Calculated properties

W2Mn3Fe (space group No. 194) was studied in DFT (r2SCAN), where its distance to the convex hull equals 118 meV atom⁻¹, its crystal binding energy relative to isolated atoms equals 4.93 eV atom⁻¹, its N(E_F) equals 0.58 per eV per atom, its γ_band equals 8.16 mJ/(mol K²), its density ρ equals 12.53 g/cc and its energy of formation including the spin-orbit interaction equals 0.125 eV atom⁻¹.
La6As2Te3Se (space group No. 12) was studied in r²SCAN+rVV10, where its distance to the convex hull equals 2 meV atom⁻¹, its crystal binding energy relative to isolated atoms equals 5.44 eV atom⁻¹, its N(E_F) equals 0.42 per eV per atom, its γ_band equals 11.9 mJ/(mol K²), its density ρ equals 6.39 g/cc and its energy of formation including the spin-orbit interaction equals -1.958 eV atom⁻¹.
Within r²SCAN+U, YFeO4 (space group No. 141) is found to have a vib. entropy (50 K) of 7.2 J/(mol K), a vib. entropy (100 K) of 31.2 J/(mol K), a vib. entropy (200 K) of 82.8 J/(mol K), a vib. entropy (298 K) of 124.2 J/(mol K), a vib. entropy (600 K) of 214.2 J/(mol K) and a vib. entropy (1000 K) of 286.8 J/(mol K).
Zr4Nb2C3As3 (space group No. 15) was studied in DFT (r2SCAN), where its distance to the convex hull equals 33 meV atom⁻¹, its crystal binding energy relative to isolated atoms equals 6.61 eV atom⁻¹, its N(E_F) equals 0.30 per eV per atom, its γ_band equals 8.6 mJ/(mol K²) and its density ρ equals 7.16 g/cc.
V3Ir2Pt (space group P4/mmm) was studied in DFT (r2SCAN), where its distance to the convex hull equals 46 meV atom⁻¹, its crystal binding energy relative to isolated atoms equals 6.24 eV atom⁻¹, its N(E_F) equals 0.87 per eV per atom, its γ_band equals 12.30 mJ/(mol K²), its density ρ equals 14.65 g/cc and its energy of formation including the spin-orbit interaction equals -0.582 eV atom⁻¹.
TiFe3Al2 (space group No. 123) (-1.2% (001) biaxial strain) was studied in PBEsol+DMFT, where its Sommerfeld constant equals 29.232 mJ/(mol K²).
CuZnSnO4 (space group No. 74) was studied in DFT (r2SCAN), where its isochoric molar heat capacity at 50 K equals 19.6 J/(mol K), its isochoric molar heat capacity at 100 K equals 55.3 J/(mol K), its isochoric molar heat capacity at 200 K equals 107.8 J/(mol K), its isochoric molar heat capacity at 298 K equals 135.8 J/(mol K), its isochoric molar heat capacity at 600 K equals 163.1 J/(mol K) and its isochoric molar heat capacity at 1000 K equals 170.1 J/(mol K).
Hf2Zn (space group No. 139) was studied in DFT (r2SCAN), where its distance to the convex hull equals 0.0 meV atom⁻¹, its crystal binding energy relative to isolated atoms equals 4.93 eV atom⁻¹, its N(E_F) equals 0.67 per eV per atom, its γ_band equals 4.74 mJ/(mol K²), its density ρ equals 11.98 g/cc and its energy of formation including the spin-orbit interaction equals -0.203 eV atom⁻¹.